Computed values

1. La$_2$OSeF$_2$ (space group R$\bar{3}$m), La vacancy, Wyckoff position 6c at (0, 0, 0.13), growth conditions giving the defect its lowest formation energy: r2SCAN with HSE06 band edges formation energy with Fermi level at valence band top (charge +1) 3.87 eV, formation energy with Fermi level at valence band top (charge 0) 5.26 eV, formation energy with Fermi level at valence band top (charge -1) 5.95 eV, formation energy with Fermi level at valence band top (charge -2) 6.58 eV, formation energy with Fermi level at valence band top (charge -3) 7.75 eV
2. Cd4Te2SeS (space group I-42m), F on Se's site, in the growth that favours it most: r2SCAN+rVV10 with HSE06 band edges formation energy with Fermi level at valence band top (charge +1) 0.18 eV, formation energy with Fermi level at valence band top (charge -1) 2.66 eV
3. ordered Mg$_{0.125}$Cd$_{0.875}$Te (space group F$\bar{4}$3m), Te-site F, 16e (0.12, 0.12, 0.12), under optimal growth conditions for forming this defect: r2SCAN+rVV10 with HSE06 band edges formation energy with Fermi level at valence band top (charge +1) 1.29 eV, formation energy with Fermi level at valence band top (charge 0) 2.96 eV, formation energy with Fermi level at valence band top (charge -1) 3.77 eV
4. IrF$_3$ (space group R$\bar{3}$c), F-site S, growth conditions giving the lowest defect formation energy: r2SCAN with HSE06 band edges formation energy with Fermi level at valence band top (charge +1) 0.37 eV, formation energy with Fermi level at valence band top (charge 0) 1.11 eV, formation energy with Fermi level at valence band top (charge -1) 3.64 eV
5. tetragonal PbTiO$_3$, Fe at an interstitial site, growth conditions giving the lowest defect formation energy: r2SCAN with HSE06 band edges (remark: further charges may be stable) formation energy with Fermi level at valence band top (charge +4) -3.48 eV, formation energy with Fermi level at valence band top (charge +3) -3.20 eV, formation energy with Fermi level at valence band top (charge +2) -1.81 eV, formation energy with Fermi level at valence band top (charge +1) 0.39 eV, formation energy with Fermi level at valence band top (charge 0) 2.95 eV
6. MgTa2Ir3Sb3 (space group Cc), N on Sb's site, site 4a at 0.27 0.42 0.75, in the growth that favours it most: r2SCAN with HSE06 band edges (remark: further charges may be stable) formation energy with Fermi level at valence band top (charge 0) 6.74 eV, formation energy with Fermi level at valence band top (charge -1) 6.85 eV, formation energy with Fermi level at valence band top (charge -3) 8.08 eV, formation energy with Fermi level at valence band top (charge -4) 8.92 eV
7. ordered Hg$_{0.5}$Cd$_{0.5}$O (space group C2/m), Cd vacancy, assuming phase equilibrium with the bulk decomposition products: r2SCAN with HSE06 band edges (remark: further charges may be stable; The perfect crystal gains by a distortion that a defect or a carrier set off in the larger supercell, so it is probably unstable at 0 K, and these numbers are for the undistorted form) formation energy with Fermi level at valence band top (charge +2) 4.21 eV, formation energy with Fermi level at valence band top (charge +1) 5.34 eV, formation energy with Fermi level at valence band top (charge 0) 4.83 eV, formation energy with Fermi level at valence band top (charge -2) 6.27 eV
8. orthorhombic CaZrO$_3$ (space group Pnma), Ca-site Li, growth conditions giving the lowest defect formation energy: r2SCAN with HSE06 band edges formation energy with Fermi level at valence band top (charge +1) 0.98 eV, formation energy with Fermi level at valence band top (charge 0) 1.93 eV, formation energy with Fermi level at valence band top (charge -1) 2.88 eV